Calculated properties

Formula & Space group & Case & Functional & Remark & Result \\
\hline
C$_{9}$H$_{7}$BN$_{10}$ & P-1 & - & r2SCAN + spin-orbit coupling & - & spin-orbit-induced spin splitting in the valence band 0.00 meV; k-linear spin-splitting coefficient of the valence band 0.00 eV Å; magnitude of the conduction-band spin splitting 0.00 meV; SOC-induced spin-splitting parameter α (conduction band) 0.00 eV Å \\
MnVSb2O8 & Cmmm & - & r2SCAN+U & - & hull distance 38 meV atom⁻¹; mass density 5.92 g/cm³; heat of formation with spin-orbit effects included -1.928 eV per atom \\
Ti$_{4}$V & P-1 & - & DFT-r2SCAN & - & mean atomic volume 16.8 Å3/atom \\
AsCaMn$_{2}$N & Cmcm & - & DFT-r2SCAN & - & largest local spin magnetic moment μ$_{spin}$ 3.309 μB \\
PbMgCdO4 & Imma & - & DFT-r2SCAN & - & density-of-states mass of conduction electrons 0.23 m_e; effective conduction band density of states (300 K) 2.8e+18 cm^-3; energy difference between the first and second conduction bands 2.31 eV; m$_{h}$* 4.5 m_e; m$_{dh}$* 10 m_e; N$_{V}$ (300 K) 8.1e+20 cm^-3 \\
LaIr2SnSb & P4/nmm & - & DFT-r2SCAN & - & mean atomic volume 22.0 Å3/atom \\
Ag2SbScSe4 & Ama2 & - & WC & doubtful: it includes the strain energy of another functional's geometry & heat of formation -0.40 eV per atom \\
Br$_{6}$IrSb & C2 & - & r2SCAN+rVV10 & - & m$_{dh}$* 1.9 m_e; N$_{V}$ (300 K) 6.3e+19 cm^-3; energy separation between the two highest valence bands 0.72 eV \\
Ag2ZnNiF6 & P-1 & - & r2SCAN+U & - & hull distance 1 meV atom⁻¹; mass density 6.14 g/cm³ \\
In$_{5}$PtZr & P4/mmm & Fe incorporated on the Pt sublattice (FePt), 1 in 4 & DFT-PBEsol & - & electronic density of states near the Fermi level (within about 0.4 eV) 0.483 states/eV per atom; spin polarisation near the Fermi level -2.57 %; largest local spin magnetic moment μ$_{spin}$ 0.475 μB \\
Bi$_{2}$O$_{6}$Sr & P-31m & (0001) surface plane & the study of adsorption in HSE06 (starting from r2SCAN's structures) & at this coverage & adsorption energy E$_{ads}$ of OH calculated with the HSE06 hybrid functional 2.59 eV \\
NiZn2Si & I-4m2 & on the lattice of NiCu2Si & DFT-PBEsol & - & wavenumber of the lowest-lying optical phonon at the Brillouin zone centre (negative if imaginary) 185.0 cm^-1 \\